Simulation summary

With r²SCAN, we obtain for Li5PSe4F2 (#38) an energy above hull of 70 meV/atom, a cohesive energy of 3.52 eV/atom and a density of 3.15 g/cm³.
With r²SCAN+rVV10, we obtain for C11H13BrN2O2 (#4) an energy above hull of 155 meV/atom, a cohesive energy of 4.81 eV/atom and a density of 1.69 g/cm³.
Calculations on Na3In3TeS8 (R-3m) with r²SCAN yield an energy above hull of 20 meV/atom, a cohesive energy of 3.29 eV/atom, a density of 3.92 g/cm³ and a formation energy with spin-orbit coupling of -0.862 eV/atom.
Calculations on SrCa2CrF8 (Pmmm) with r²SCAN+U yield an energy above hull of 79 meV/atom and a density of 3.76 g/cm³.
Calculations on CeFe2GeO6 (#12) with r²SCAN+U yield an energy above hull of 216 meV/atom and a density of 6.00 g/cm³.
With r²SCAN, we obtain for YAuGeS3 (#62) an energy above hull of 113 meV/atom, a cohesive energy of 4.42 eV/atom, a density of 5.59 g/cm³ and a formation energy with spin-orbit coupling of -1.036 eV/atom.
With r²SCAN+rVV10, we obtain for C14H12N2O (#2) an energy above hull of 179 meV/atom, a cohesive energy of 5.20 eV/atom and a density of 1.34 g/cm³.
Calculations on Ba8RhPt2Sn (#65) with r²SCAN yield an energy above hull of 91 meV/atom, a cohesive energy of 3.55 eV/atom, a density of 5.11 g/cm³ and a formation energy with spin-orbit coupling of -0.494 eV/atom.
With r²SCAN+rVV10, we obtain for YCuGeTe3 (#62) an energy above hull of 128 meV/atom, a cohesive energy of 3.97 eV/atom, a density of 6.12 g/cm³ and a formation energy with spin-orbit coupling of -0.623 eV/atom.
With r²SCAN, we obtain for Rb2NpF8 (#139) an energy above hull of 0.0 meV/atom, a cohesive energy of 4.37 eV/atom, a density of 3.85 g/cm³ and a formation energy with spin-orbit coupling of -3.228 eV/atom.
Calculations on Lu5Y11O24 (#1) with r²SCAN yield an energy above hull of 2 meV/atom, a cohesive energy of 7.24 eV/atom and a density of 6.36 g/cm³.
Calculations on HgCd2Te2Se (#36) with r²SCAN+rVV10 yield an energy above hull of 35 meV/atom, a cohesive energy of 2.29 eV/atom, a density of 6.46 g/cm³ and a formation energy with spin-orbit coupling of -0.433 eV/atom.
Calculations on Cu2ZnGeTeS3 (Cm) with r²SCAN yield an energy above hull of 52 meV/atom, a cohesive energy of 3.47 eV/atom, a density of 4.96 g/cm³ and a formation energy with spin-orbit coupling of -0.438 eV/atom.
Calculations on MnInTaO6 (P42nm) with r²SCAN+U yield an energy above hull of 62 meV/atom, a density of 7.35 g/cm³ and a formation energy with spin-orbit coupling of -2.369 eV/atom.
Calculations on CaTiGe2O7 (#5) with r²SCAN yield an energy above hull of 29 meV/atom, a cohesive energy of 5.68 eV/atom and a density of 4.21 g/cm³.
With r²SCAN, we obtain for Ba3Si6O12N2 (#147) an energy above hull of 0.0 meV/atom, a cohesive energy of 6.31 eV/atom and a density of 4.18 g/cm³.